Computed values

r2SCAN+rVV10 predicts that KTlReBr6 (space group #163) has an energy above hull of 90 meV/atom, a cohesive energy of 3.10 eV/atom, a density of 4.85 g/cm³ and a formation energy with spin-orbit coupling of -0.833 eV/atom. DFT (r2SCAN) predicts that Sm2Hf2O5S2 (space group I4/mmm) (remark: 4f levels left out) has an energy above hull of 0.0 meV/atom, a density of 7.16 g/cm³ and a formation energy with spin-orbit coupling of -3.400 eV/atom.